{"compound": "WNb6Si", "space_group": "Pm-3, no. 200", "system": "on the lattice of V6WSi", "method": "HSEsol", "calculated Eg [eV]": 0.0}
{"compound": "Rh2SrSiAs", "space_group": "I4mm, no. 107", "method": "DFT-r2SCAN", "400–700 nm absorption cross section per volume of a sphere in water in the small-particle limit [μm²/μm³]": 18, "700–1350 nm absorption cross section per volume of a sphere in water in the small-particle limit [μm²/μm³]": 6.2}
{"compound": "InAg4Sb", "space_group": "F-43m, no. 216", "method": "DFT-r2SCAN", "cell volume per atom [Å^3/atom]": 20}
{"compound": "InAg4Mg", "space_group": "C2/m, no. 12", "method": "DFT-r2SCAN", "elastic modulus c11 [GPa]": 149, "elastic modulus c12 [GPa]": 75.8, "elastic modulus c13 [GPa]": 32.4, "elastic modulus c22 [GPa]": 115, "elastic modulus c23 [GPa]": 72.8, "elastic modulus c33 [GPa]": 152}
{"compound": "film of Pt(111) on α-cristobalite-structured SiO2(001)", "method": "r2SCAN+rVV10 with HSE06 band edges", "electron barrier height [eV]": 4.14, "experiment": "Pt on SiO2 (amorphous): Schottky barrier for electrons 4.3 eV (film, 300 K, photoelectric threshold, metal into oxide, internal photoemission)"}
{"compound": "Cu2Ga2TeSe3", "space_group": "C2", "system": "(11-1) surface, ending in CuGaTeSe over GaSe2, from the bulk band edges", "method": "DFT-r2SCAN", "surface electron affinity χ [eV]": 4.5}
{"compound": "CuMg2", "space_group": "Fddd, no. 70", "method": "DFT-r2SCAN", "mean Bader effective charge QB of Mg [e]": 1.33, "mean Bader effective charge QB of Cu [e]": -2.67}
{"compound": "TcHgO4Cl", "space_group": "C2/m, no. 12", "method": "r2SCAN+rVV10", "E_form [eV/atom]": -1.2}
{"compound": "PtY5Te4", "space_group": "I4/mmm, no. 139", "method": "r2SCAN+rVV10", "worst-axis ρ0λ [×10⁻¹⁶ Ω m²]": 95.5}
{"compound": "NaTlSrF6", "space_group": "P-31c", "method": "DFT-r2SCAN", "E_form [eV/atom]": -3.0}
{"compound": "TcSmBaN4", "space_group": "P21/m, no. 11", "method": "DFT-r2SCAN", "E_form [eV/atom]": -1.0}
{"compound": "Sn2AlAu3", "space_group": "Pm, no. 6", "method": "DFT-r2SCAN", "Au 5d PDOS at EF (states/eV/Au atom)": 0.11, "Al 3p PDOS at EF (states/eV/Al atom)": 0.34, "Sn 5s PDOS at EF (states/eV/Sn atom)": 0.13, "Sn 5p PDOS at EF (states/eV/Sn atom)": 0.48}